r2SCAN+rVV10 run on monoclinic Sr5Ag2Bi5 (C2/m) finished: Fermi-level density of states g(E_F) in the presence of SOC = 0.35 per eV per atom
DFT-r2SCAN run on hexagonal Ti2TaB6 (P6/mmm) finished: Fermi-level density of states g(E_F) in the presence of SOC = 0.22 per eV per atom, cohesive energy E_c including the spin-orbit interaction = 7.00 eV/atom
DFT-r2SCAN run on Sc4W2Ge3C3 (C2/c) finished: Fermi-level density of states g(E_F) in the presence of SOC = 0.28 per eV per atom
DFT-r2SCAN run on BiMg2O4 (Fd-3m) finished: Fermi-level density of states g(E_F) in the presence of SOC = 0.04 per eV per atom